| Formula | Symmetry | Theory | Energy barrier for interlayer sliding [meV/Å²] | Interlayer slip barrier (harder-to-shear interface if there are two) [meV/Å²] |
|---|---|---|---|---|
| rhombohedral Nb2CCl2 | R-3m | rev-vdW-DF2 | 1.06 | 1.06 |
| orthorhombic HoSe3 | Cmcm | vdW-DF-cx | 3.30 | 3.30 |